1. LaSnO (P4/nmm), (101) surface, slab: large: the study of adsorption in HSE06 (starting from r2SCAN+rVV10's structures) adsorption energy of OH by HSE06 -0.61 eV
2. Na2ZnSi2O6 (Fdd2), electrons: r2SCAN with spin–orbit coupling Seebeck coefficient at 300 K (doping 1e+18 per cm³) -398 μV/K, Seebeck coefficient at 300 K (doping 1e+19 per cm³) -208 μV/K, Seebeck coefficient at 300 K (doping 1e+20 per cm³) -65 μV/K
3. CuPtSbS3 (P212121): r2SCAN formation energy -0.43 eV/atom
4. Cu2Al2SeS3 (C2), holes: HSE06 with spin–orbit coupling Seebeck coefficient at 300 K (doping 1e+18 per cm³) 515 μV/K, Seebeck coefficient at 300 K (doping 1e+19 per cm³) 322 μV/K, Seebeck coefficient at 300 K (doping 1e+20 per cm³) 163 μV/K, Seebeck coefficient at 300 K (doping 1e+21 per cm³) 87 μV/K
5. trigonal Br6 Cs1 Dy1 Sn1 (#149): HSE06 (remark: 4f levels left out) theoretical least direct gap 4.18 eV, theoretical band gap with spin-orbit coupling 3.95 eV, theoretical least direct gap with spin-orbit coupling 3.95 eV
6. orthorhombic Al1 In4 P5 (#44): PBEsol bulk modulus 70 GPa
7. tetragonal Cu4 Ga2 Mn1 Sc1 (#123): r2SCAN mean Bader basin volume (Sc) 10.3 Å³, mean Bader basin volume (Mn) 11.6 Å³, mean Bader basin volume (Cu) 14.3 Å³, mean Bader basin volume (Ga) 15.4 Å³
8. rhombohedral La1 O12 Sb5 (#166), F_O center, 18h position, fractional coordinates 0.12, 0.88, 0.13: r2SCAN with HSE06 band edges zero phonon line (hole capture at charge -1) 3.26 eV, relaxation energy (hole capture at charge -1) 1.19 eV, mean phonon energy (hole capture at charge -1) 54 meV, lower bound on the Huang Rhys factor (hole capture at charge -1) 22.1, classical barrier to nonradiative capture (hole capture at charge -1) 0.89 eV, emission peak if radiative (hole capture at charge -1) 2.06 eV